First-principles data

r²SCAN predicts that the Hf-Ir-Cu compound Hf₄IrCu (space group Cmmm) has a R(450 nm) of 55 %, a R(550 nm) of 55 %, a R(633 nm) of 53 % and a R(650 nm) of 54 %. HSE06 predicts that C₇H₁₃Cl₂N₃O₂ (space group P2₁) has a theoretical energy gap of 5.62 eV. HSE06 + SOC gives Sn₃As₂Te₂S₄ (space group R3̄m) an intrinsic S at room temperature of 43 μV/K, an intrinsic S at 600 K of 50 μV/K and an intrinsic S at 900 K of 31 μV/K. r2SCAN and r2SCAN+rVV10 gives vacancy-ordered double perovskite cesium tellurium iodide an ε_inf of 5.23, an ionic part of the relative permittivity of 3.72, an index of refraction of 2.29, a birefringence of 0.000, a below-bandgap Fresnel reflectance of 0.153 and an electronic contribution to the polarizability of 55.7 Å³ per formula unit. HSE06 predicts that PrPdP (space group P63/mmc) has a ratio of electrical conductivity to relaxation time at room temperature without doping of 140 ×10¹⁸ per Ω m s, a ratio of electrical conductivity to relaxation time at 600 K without doping of 140 ×10¹⁸ per Ω m s and a ratio of electrical conductivity to relaxation time at 900 K without doping of 140 ×10¹⁸ per Ω m s. When FeAs (Pnma) is measured, the ordered moment is 0.5 μB (MnP type, for Fe, double helix magnetic order). r²SCAN predicts that MnP-type iron arsenide has a largest sphere-integrated spin magnetic moment of 2.03 μ_B and a stabilization energy of the best altermagnetic state over the best competing magnetic state of -52 meV per magnetic atom. HISS predicts that CrS2 (space group R3m) has a theoretical lowest direct bandgap of 1.133 eV and a directional harmonic mean hole mass ⟨1/mh*⟩⁻¹ of 1.388 mₑ. r²SCAN predicts that BaOsH₉ (barium osmium hydride) (space group P6₃/mmc) has an average net Bader charge per Ba atom of 1.42 e, an average net Bader charge per Os atom of 0.75 e and an average net Bader charge per H atom of -0.24 e. r²SCAN gives Ca₂Rh₃CuSb₄ (calcium rhodium copper antimonide) (space group P4̄m2) a dNN(Rh–Sb) of 2.59 Å, a dNN(Cu–Sb) of 2.63 Å and a dNN(Ca–Rh) of 3.40 Å. r2SCAN+rVV10 gives C₁₁H₁₉Cl₂FeN₂PS (space group P1̄) a C 2p orbital occupancy per atom of 2.8, a centre of gravity of the occupied C 2p states with respect to the top of the valence band of -6.16 eV, a P 3p orbital occupancy per atom of 1.8, a centre of gravity of the occupied P 3p states with respect to the top of the valence band of -6.45 eV, a S 3p orbital occupancy per atom of 4.6 and a centre of gravity of the occupied S 3p states with respect to the top of the valence band of -3.45 eV. r²SCAN predicts that Zr2CoGa3 (space group Cm) has a formation energy per atom of -0.55 eV per atom. r²SCAN predicts that BaHAsO₄·H₂O (space group Pbca) has a Ba 5p orbital occupancy per atom of 5.9, a centre of gravity of the occupied Ba 5p states with respect to the top of the valence band of -9.71 eV, a H 1s orbital occupancy per atom of 0.4, a centre of gravity of the occupied H 1s states with respect to the top of the valence band of -6.28 eV, an As 4s orbital occupancy per atom of 0.5 and a centre of gravity of the occupied As 4s states with respect to the top of the valence band of -7.78 eV. GLLB-SC gives ordered Cd₀.₂₅Zn₀.₇₅S₀.₂₅Se₀.₇₅ (space group Cm) a directional harmonic mean hole mass ⟨1/mh*⟩⁻¹ of 0.333 mₑ. r2SCAN+rVV10 predicts that IrICl₂ (space group P1̄) has a hole band mass in a direction inclined at 14° to [100] of 0.94 mₑ, a hole effective mass mh* at 7° from the b* axis of 2.1 mₑ and a hole eff. mass (13° from [101̄]) of 7.4 mₑ. r²SCAN gives Y₂Ru₂Ir₃B₄ (yttrium ruthenium iridium boride) (space group Fmmm) a dNN(Ir–B) of 2.12 Å, a dNN(Ru–B) of 2.21 Å and a dNN(Y–Ir) of 3.05 Å. r²SCAN gives Co₃Te₂Se₂ (space group C2/m) a Se 4p orbital occupancy per atom of 4.5 and a selenium 4p band centre (filled states only, Fermi level at zero) of -4.11 eV. r²SCAN predicts that ErCd (space group Pm-3m) has a Raman efficiency (strongest line) of 0 ×10⁻⁹ per cm per sr and a total Raman scattering efficiency of 0 ×10⁻⁹ per cm per sr. r2SCAN with HSE06 band edges gives S-site N in pyrite-type ruthenium disulfide an E(+/0) - E_VBM of 0.74 eV, a donor ionization energy (+/0) of 1.00 eV, an acceptor ionization energy (0/-) of 0.96 eV and an E_CBM - E(0/-) of 0.78 eV. r²SCAN predicts that AgAs3O8 (space group C2/m) has an E_hull of 39 meV per atom, a cohesive energy Ec of 3.93 eV per atom and a density ρ of 4.83 g/cm³. r²SCAN gives an excess electron self-trapped as a small polaron in CaGa₄O₇ (calcium gallium oxide) (space group C2/c) (remark: no self-trapped carrier was found) a trapping energy E_trap of 0.00 eV. r2SCAN + SOC gives n-type carriers in ordered Rb₀.₅Li₀.₅BH₄ (space group Cmc2₁) a Seebeck coefficient at room temperature and a carrier concentration of 1e+18 cm⁻³ of -444 μV/K, a Seebeck coefficient at room temperature and a carrier concentration of 1e+19 cm⁻³ of -250 μV/K and a Seebeck coefficient at room temperature and a carrier concentration of 1e+20 cm⁻³ of -89 μV/K. r²SCAN predicts that La2GaAl (space group P21/m) has a V/N of 28.9 A^3/atom. r2SCAN+rVV10 with HSE06 band edges predicts that La on Mo's site in 2H-MoS2 (space group P63/mmc) (remark: further charges may be stable) has a ZPL (e⁻ capture at q = 0) of 1.08 eV, a Franck-Condon shift dFC for capture of an electron by a center of charge 0 of 0.03 eV, a PL band maximum ħω_max for radiative capture of a CBM electron in charge state 0 of 1.05 eV and an emission FWHM at room temperature for electron capture in charge state 0 of 0.09 eV. r2SCAN+rVV10 gives Sr₂AcPaSb₄ (strontium actinium protactinium antimonide) (space group P2/m) an electron m* at 4° relative to [101] of 0.85 mₑ, a conduction-band effective mass along b of 0.90 mₑ and an electron m* at 4° relative to [101̄] of 5.4 mₑ. r2SCAN+rVV10 predicts that Cs₄Ta₂S₁₁ (cesium tantalum sulfide) (space group Pca2₁) has an energy separation between the two highest valence bands of 0.00 eV. r²SCAN gives Ag4MgO6 (space group R-3m) (remark: has imaginary modes; without LO-TO splitting) a maximum zone-center phonon frequency (no LO-TO splitting) of 584 cm^-1. r²SCAN gives the (103) facet of Co-Be compound Co₂Be (space group I4/mmm) an electron work function of 5.07 eV. r2SCAN+rVV10 with HSE06 band edges gives the CdI₂/BiBrTe vdW heterojunction (remark: this method failed a lab check: barrier for holes) a valence band offset ΔEv (positive if lower in CdI₂) of 0.760 eV. r²SCAN predicts that NbPdB (niobium palladium boride) (space group Cmcm) has a G of 117 GPa, a Young modulus of 303 GPa, a Poisson's ratio of 0.29, a density ρ of 9.32 g/cm³, a hydrostatic bulk modulus of 240 GPa and a Ranganathan–Ostoja-Starzewski anisotropy index of 1.1. r²SCAN predicts that LaIrAs₂ (lanthanum iridium arsenide) (space group Cmcm) has a G of 47.9 GPa, a Young modulus of 126 GPa, a Poisson's ratio of 0.32, a density ρ of 9.53 g/cm³, a hydrostatic bulk modulus of 117 GPa and a Ranganathan–Ostoja-Starzewski anisotropy index of 0.18. HSE06 gives a H interstitial defect in w-aluminum nitride a metastable E(+/0) - E_VBM of 4.07 eV, a metastable donor ionization energy (+/0) of 1.53 eV, a metastable acceptor ionization energy (0/-) of 2.39 eV and a metastable E_CBM - E(0/-) of 3.20 eV. HSE06 predicts that Ga substituting for Ge or Si at the CoSi₂(001)/Si₀.₅Ge₀.₅(001) interface (1.62×10¹⁴ per cm²) (remark: another sort of site lies lower; the contact is strongly strained; an idealized interface; the same calculation in r2SCAN failed its lab check) has an energy to transfer the dopant from the Si₀.₅Ge₀.₅ interior to the interface of -0.56 eV, an energy to transfer the dopant from the CoSi₂ interior to the interface of -0.55 eV and a partition energy in CoSi₂ relative to Si₀.₅Ge₀.₅ of -0.01 eV.